{"formula": "tetragonal AsSe2Sn3", "sg": "I4/mmm, No. 139", "xc": "r²SCAN+rVV10", "mean Bader effective charge QB of Sn [e]": 0.85, "mean Bader effective charge QB of As [e]": -0.78, "mean Bader effective charge QB of Se [e]": -0.89}
{"formula": "amorphous Si0.58Sr0.42Ox", "xc": "HSE06", "remark": "a learned potential made the glass", "calculated E_gap (incl. tail states) [eV]": 5.271}
{"formula": "orthorhombic Ni-Cu compound NiCu3", "sg": "Pmmn, No. 59", "xc": "rev-vdW-DF2", "density of states within about 0.2 eV of the Fermi energy [states/eV per atom]": 0.428}
{"formula": "cubic Cu3S4Sb", "sg": "P-43m, No. 215", "xc": "TM", "remark": "doubtful: it includes the strain energy of another functional's geometry", "ΔEf [eV atom⁻¹]": -0.19, "lab value": "Cu3S4Sb (I-42m): formation enthalpy = -0.259 eV/atom (298 K, EMF)"}